Computed values

CoS₄V₂ (C2/m) | r2SCAN | E_hull: 30 meV/atom | E_coh: 4.72 eV per atom | DOS at the Fermi level: 0.06 per eV per atom | band value of the electronic specific heat coefficient: 0.98 mJ/(mol K²) | mass density: 4.24 g/cm^3
O₆Sr₃Ta (P2₁/c) | r2SCAN | E_hull: 83 meV/atom | E_coh: 6.03 eV per atom | DOS at the Fermi level: 0.35 per eV per atom | band value of the electronic specific heat coefficient: 8.3 mJ/(mol K²) | mass density: 5.88 g/cm^3 | formation energy per atom including spin-orbit coupling: -2.988 eV per atom
CeLa₅P₆ (C2/m) | r2SCAN+rVV10 | E_hull: 0.0 meV/atom | E_coh: 5.70 eV per atom | DOS at the Fermi level: 0.42 per eV per atom | band value of the electronic specific heat coefficient: 11.8 mJ/(mol K²) | mass density: 5.18 g/cm^3
Ir₂Sc₃Si₄ (C2/m) | r2SCAN | E_hull: 47 meV/atom | E_coh: 5.99 eV per atom | DOS at the Fermi level: 0.46 per eV per atom | band value of the electronic specific heat coefficient: 9.90 mJ/(mol K²) | mass density: 7.07 g/cm^3 | formation energy per atom including spin-orbit coupling: -0.978 eV per atom
NbRu₃Ta₄ (P4/mmm) | r2SCAN | E_hull: 8 meV/atom | E_coh: 7.52 eV per atom | DOS at the Fermi level: 0.52 per eV per atom | band value of the electronic specific heat coefficient: 9.84 mJ/(mol K²) | mass density: 14.41 g/cm^3 | formation energy per atom including spin-orbit coupling: -0.383 eV per atom
LuCmN2 (R-3m) | r2SCAN | E_hull: 37 meV/atom | E_coh: 6.21 eV per atom | DOS at the Fermi level: 0.06 per eV per atom | band value of the electronic specific heat coefficient: 0.16 ×10⁻⁴ k_B/K per atom | mass density: 12.79 g/cm^3 | total magnetization: 7 μB per formula unit
LaAg7Zn5 (Imm2) | r2SCAN | E_hull: 5 meV/atom | E_coh: 2.58 eV per atom | DOS at the Fermi level: 0.38 per eV per atom | band value of the electronic specific heat coefficient: 11.6 mJ/(mol K²) | mass density: 8.93 g/cm^3
C₃S₃Ti₂V₄ (C2/c) | r2SCAN | E_hull: 68 meV/atom | E_coh: 6.03 eV per atom | DOS at the Fermi level: 0.42 per eV per atom | band value of the electronic specific heat coefficient: 11.9 mJ/(mol K²) | mass density: 5.10 g/cm^3
GaGe₂MgSr (I4̄m2) | r2SCAN | E_hull: 52 meV/atom | E_coh: 3.26 eV per atom | DOS at the Fermi level: 0.33 per eV per atom | band value of the electronic specific heat coefficient: 3.90 mJ/(mol K²) | mass density: 4.85 g/cm^3
AuO₆Pt₃ (Cmmm) | r2SCAN | E_hull: 102 meV/atom | E_coh: 4.21 eV per atom | DOS at the Fermi level: 0.15 per eV per atom | band value of the electronic specific heat coefficient: 3.6 mJ/(mol K²) | mass density: 12.35 g/cm^3 | formation energy per atom including spin-orbit coupling: -0.472 eV per atom
Pu5Os3 (I4/mcm) | r2SCAN | E_hull: 16 meV/atom | E_coh: 5.21 eV per atom | DOS at the Fermi level: 1.59 per eV per atom | band value of the electronic specific heat coefficient: 30.00 mJ/(mol K²) | mass density: 16.95 g/cm^3 | formation energy per atom including spin-orbit coupling: -0.179 eV per atom [observed: density = 17.48 g/cm³ (W5Si3 type, X-ray density)]
BaCa₃Rh (Imm2) | r2SCAN | E_hull: 28 meV/atom | E_coh: 2.96 eV per atom | DOS at the Fermi level: 0.58 per eV per atom | band value of the electronic specific heat coefficient: 6.80 mJ/(mol K²) | mass density: 3.20 g/cm^3
Ca₃Fe₄Si₄ (I4̄3m) | r2SCAN | E_hull: 84 meV/atom | E_coh: 4.29 eV per atom | DOS at the Fermi level: 0.71 per eV per atom | band value of the electronic specific heat coefficient: 18.6 mJ/(mol K²) | mass density: 3.85 g/cm^3
NiSi₂Ti₂ (P4/mbm) | r2SCAN | E_hull: 75 meV/atom | E_coh: 5.43 eV per atom | DOS at the Fermi level: 0.51 per eV per atom | band value of the electronic specific heat coefficient: 6.00 mJ/(mol K²) | mass density: 5.09 g/cm^3
O₆Pt₂Sr (P3̄1m) | r2SCAN | E_hull: 52 meV/atom | E_coh: 4.51 eV per atom | DOS at the Fermi level: 0.13 per eV per atom | band value of the electronic specific heat coefficient: 2.79 mJ/(mol K²) | mass density: 7.49 g/cm^3 | formation energy per atom including spin-orbit coupling: -1.182 eV per atom
AsCo₅Ga₂ (Pbam) | r2SCAN | E_hull: 104 meV/atom | E_coh: 4.08 eV per atom | DOS at the Fermi level: 0.43 per eV per atom | band value of the electronic specific heat coefficient: 8.16 mJ/(mol K²) | mass density: 9.10 g/cm^3